First-principles data

According to r²SCAN, Lu$_{6}$O$_{12}$U (#148) has an isochoric heat capacity (50 K) of 78 J/(mol K), an isochoric heat capacity (100 K) of 177 J/(mol K), an isochoric heat capacity (200 K) of 312 J/(mol K), an isochoric heat capacity (298 K) of 380 J/(mol K), an isochoric heat capacity (600 K) of 446 J/(mol K) and an isochoric heat capacity (1000 K) of 464 J/(mol K).

At the r²SCAN level, FeInSc$_{4}$ (#15) shows an energy above hull of 100 meV/atom, a cohesive energy of 4.06 eV/atom, a states at Fermi level of 0.86 per eV per atom, an unenhanced Sommerfeld coefficient of 12.18 mJ/(mol K²) and a density of 4.35 g/cm³.

At the PBEsol+DMFT level, RhPt8 (I4/mmm) shows an electronic heat capacity coefficient γ of 49.770 mJ/(mol K²).

According to r2SCAN+U, quasi-harmonic to first order, at constant pressure, with the electrons' part, if any, orthorhombic chromium orthovanadate (CrVO4) (#63) has a heat capacity at constant pressure at 300 K by r2SCAN+U of 105.6 J/(mol K).

According to PET-OMAD-S (machine-learned potential), hcp strontium (Sr) (#194) has an entropy at 298.15 K of 54.27 J/(mol K). As measured, Sr (fcc, Fm-3m) has a standard entropy of 12.5 cal/(mol K).

At the r2SCAN+rVV10 level, In$_{6}$Se$_{7}$ (#11) shows an energy above hull of 16 meV/atom, a cohesive energy of 3.32 eV/atom, a states at Fermi level of 0.004 per eV per atom, an unenhanced Sommerfeld coefficient of 0.1 mJ/(mol K²) and a density of 6.16 g/cm³.

According to a learned potential, harmonic, at constant volume, without any electrons' part, on a structure that the potential relaxed and DFT didn't, Rb2PbSe2 (P21/c) has a harmonic heat capacity at 298 K by a learned potential of 122.5 J/(mol K).

According to r²SCAN, Na$_{2}$Mg(SeO$_{4}$)$_{2}$·2H$_{2}$O (#2) has a vibrational entropy (50 K) of 27 J/(mol K), a vibrational entropy (100 K) of 93 J/(mol K), a vibrational entropy (200 K) of 224 J/(mol K), a vibrational entropy (298 K) of 334 J/(mol K), a vibrational entropy (600 K) of 578 J/(mol K) and a vibrational entropy (1000 K) of 787 J/(mol K).